Simulation summary

Within r2SCAN meta-GGA, Mg4AgGa5 (P4/mmm) is found to have a unit-cell volume of 180.1 Å³, a number of atoms in the cell of 10 and a volume per atom of 18.01 Å³.
LiZn2ScO4 (Ama2) was studied in GGA-PBEsol, where its volume of the unit cell equals 382.7 Å³ and its number of formula units Z equals 4.
Within GGA-PBEsol, Zr2AgGa (P4/mmm) is found to have a unit cell volume of 74.06 Å³ and a number of atoms in the cell of 4.
K2NaLiZn2Se4 (C222) was studied in PET-OMAD-S (machine-learned potential), where its unit cell volume equals 476.9 Å³ and its number of formula units Z equals 2.
Within HSE06 hybrid DFT, La2CoO4 (I4/mmm) is found to have a unit cell volume of 203.0 Å³ and a number of atoms in the cell of 14.
Within r2SCAN+rVV10+SOC, CaCu5-type SrPt5 is found to have a cell volume V of 110.5 Å³ and a number of atoms in the cell of 6.
Within GGA-PBEsol, MgScAlO4 (R3m) is found to have a cell volume V (hexagonal axes) of 226.0 Å³, a number of atoms in the cell of 21 and a volume per atom of 10.76 Å³.
ZrOHI (R-3m) was studied in r2SCAN+D3(BJ)-ATM, where its cell volume (hexagonal axes) equals 384.8 Å³ and its number of formula units Z equals 6.
YWF6 (Fm-3m) was studied in GGA-PBEsol, where its unit cell volume equals 588.7 Å³ and its number of atoms in the cell equals 32.
cristobalite-like BPO4 was studied in MS2, where its unit cell volume (12 atoms) equals 125.2 Å³.
TiAu4Al (Cmmm) was studied in HSE06 hybrid DFT, where its volume of the conventional unit cell (Z = 2) equals 197.9 Å³ and its volume per atom equals 16.49 Å³.
Ti2MoSn (Ama2) was studied in r2SCAN+SOC, where its unit-cell volume (Z = 4) equals 275.1 Å³ and its volume per atom equals 17.19 Å³.
Cs2TlNiF6 (Fm-3m) was studied in RPBE, where its cell volume V equals 796.9 Å³ and its number of formula units Z equals 4.
Within r2SCANh, Ca3WO6 (P2_1/c) is found to have a unit-cell volume of 255.4 Å³ and a number of formula units Z of 2.
RbNa2P (Pmmn) was studied in r2SCAN+rVV10, where its volume of the conventional unit cell (Z = 2) equals 234.7 Å³ and its volume per atom equals 29.34 Å³.
SrSnS3 (Pnma) was studied in r2SCAN+rVV10, where its conventional cell volume equals 451.8 Å³, its number of atoms in the cell equals 20 and its volume per atom equals 22.59 Å³.
Within r2SCAN meta-GGA, MgSiO3 (Cm) is found to have a conventional cell volume (Z = 4) of 202.8 Å³ and a volume per atom of 10.14 Å³.
CaPdAg (Imma) was studied in SevenNet-0 (machine-learned potential), where its unit cell volume (12 atoms) equals 245.3 Å³.
Na2SrIn2O5 (C2/m) was studied in r2SCAN meta-GGA, where its conventional cell volume equals 534.8 Å³ and its number of formula units Z equals 4.
LaBiO2IBr (Imm2) was studied in r2SCAN+D3(BJ), where its volume of the conventional unit cell (Z = 4) equals 575.0 Å³ and its volume per atom equals 23.96 Å³.
CdSnSe2 (R-3m) was studied in GGA-PBE, where its unit cell volume (hexagonal axes) equals 309.2 Å³ and its number of atoms in the cell equals 12.
Bi-I was studied in SCAN, where its unit cell volume (hexagonal axes) equals 208.3 Å³ and its number of atoms in the cell equals 6.
La4Cu2O5Se2 (P-4m2) was studied in r2SCAN meta-GGA, where its unit cell volume (13 atoms) equals 238.4 Å³.
ordered Hf0.25Zr0.75Se2 (R-3m) was studied in r2SCAN+rVV10, where its unit cell volume (hexagonal axes) equals 943.9 Å³ and its number of atoms in the cell equals 36.
Zr2AlO (P6_3/mmc) was studied in r2SCAN+rVV10, where its volume of the conventional unit cell (Z = 2) equals 127.2 Å³.
MgCu2HfTe4 (I-42m) was studied in HSE06 hybrid DFT, where its cell volume V (16 atoms) equals 485.5 Å³.
Within r2SCAN meta-GGA, K2CaHfS4 (P2/m) is found to have a cell volume V (Z = 1) of 196.7 Å³.
Within BEEF-vdW, PdCu4In (F-43m) is found to have a unit cell volume of 346.7 Å³, a number of formula units Z of 4 and a volume per atom of 14.45 Å³.
Within r2SCAN+D3(BJ), C4O2S4 (P21/c) is found to have a volume of the conventional unit cell (Z = 2) of 333.5 Å³.
FeCoO2 (P-3m1) was studied in PET-OMat-S (machine-learned potential), where its cell volume equals 122.7 Å³ and its number of atoms in the cell equals 12.
Within r2SCAN meta-GGA, WN (P6_3/mmc) is found to have a conventional cell volume of 80.70 Å³, a number of formula units Z of 4 and a volume per atom of 10.09 Å³.
NbNi (P4/nmm) was studied in vdW-DF2, where its conventional cell volume equals 62.32 Å³ and its number of formula units Z equals 2.